DFT results

anti-NiAs-type NNb by DFT (PBEsol) => unit cell volume 42.47 Å³, number of atoms in the cell 4
As7In8PS32 (P-4) by r²SCAN+rVV10 => unit cell volume 1207 Å³, number of formula units Z 1
Ag3Mg3Sc4 (P4mm) by r2SCAN meta-GGA => unit cell volume 420.2 Å³, number of formula units Z 2
Heusler Co2SnTi by DFT (PBE) => unit cell volume (16 atoms) 225.9 Å³
BiH2O6Re (P1) by r2SCAN meta-GGA => unit cell volume (Z = 1) 117.5 Å³
BBrCd2ClO3Rb (R3) by AM05 => unit cell volume (hexagonal axes) 722.4 Å³, number of atoms in the cell 27
cubic perovskite NiO3Sr by r2SCAN meta-GGA => unit cell volume (Z = 1) 54.99 Å³
Cd2InN4P (Pmn21) by r²SCAN+D4 => unit cell volume 212.3 Å³, number of atoms in the cell 16, volume per atom 13.27 Å³
Cu3K3P2 (R-3m) by WC => unit cell volume (hexagonal axes) 531.0 Å³, number of formula units Z 3, volume per atom 22.13 Å³
Sc2SeTe2 (Cc) by revTPSS => unit cell volume 561.0 Å³, number of formula units Z 4
AsCrO7P (P21) by PBE+U => unit cell volume (Z = 2) 274.0 Å³, volume per atom 13.70 Å³
FrScTe2 (P63/mmc) by DFT (PBEsol) => unit cell volume 281.4 Å³, number of formula units Z 2, volume per atom 35.18 Å³
CuIn (R-3m) by PET-MAD-S 1.6 (machine-learned potential) => unit cell volume (hexagonal axes) 105.4 Å³, number of atoms in the cell 6
MnCoNi2 (Pmmm) by PET-OMat-S (machine-learned potential) => unit cell volume (Z = 1) 45.48 Å³, volume per atom 11.37 Å³
Bi2Ga2Se5 (P-3m1) by rev-vdW-DF2 => unit cell volume (Z = 1) 228.7 Å³, volume per atom 25.41 Å³
Zn5Cu4 (I4/mmm) by HSE06 hybrid DFT => unit cell volume 238.2 Å³, number of atoms in the cell 18, volume per atom 13.24 Å³
BaCu3O4 (Cmmm) by r2SCAN meta-GGA => unit cell volume (Z = 2) 239.3 Å³
AgScSe2 (P-421m) by DFT (PBEsol) => unit cell volume (Z = 2) 167.7 Å³, volume per atom 20.96 Å³
C32H32Br2N4Pd (P-1) by r²SCAN+rVV10 => unit cell volume 734.1 Å³, number of formula units Z 1
EuFe4Al8 (I4/mmm) by r2SCAN meta-GGA => unit cell volume 388.2 Å³, number of formula units Z 2, volume per atom 14.93 Å³
HfZr2SSe5 (P3m1) by r²SCAN+D3(BJ) => unit cell volume (9 atoms) 224.3 Å³
Ba2CuP2 (Cmc21) by DFT (PBEsol) => unit cell volume 565.8 Å³, number of atoms in the cell 20
GaGeNSr2 (P21/m) by r2SCAN meta-GGA => unit cell volume (10 atoms) 233.7 Å³, volume per atom 23.37 Å³
HNaSn (P21/m) by OFR2 => unit cell volume (6 atoms) 124.4 Å³
Ru2Rh3 (C2/m) by r2SCAN meta-GGA => unit cell volume (Z = 2) 136.3 Å³
BCu2InS4 (I-4) by PET-OMat-S (machine-learned potential) => unit cell volume 284.4 Å³, number of formula units Z 2, volume per atom 17.77 Å³
CsLa2I5 (P4/mbm) by r²SCAN+rVV10 => unit cell volume (16 atoms) 660.2 Å³
Mg3(BO3)2 (R-3c) by r²SCAN+rVV10 => unit cell volume (hexagonal axes) 601.9 Å³, number of atoms in the cell 66
full-Heusler Co2GaMn by DFT (PBEsol) => unit cell volume (Z = 4) 178.7 Å³
Mg3P2 (P-3m1) by PW91 => unit cell volume 100.5 Å³, number of atoms in the cell 5, volume per atom 20.11 Å³
Ca2NbO6Sc (P4/mmm) by MACE-MPA-0 (machine-learned potential) => unit cell volume (Z = 1) 132.9 Å³, volume per atom 13.29 Å³
Nb3O8Sr (Amm2) by r2SCAN meta-GGA => unit cell volume 325.4 Å³, number of formula units Z 2, volume per atom 13.56 Å³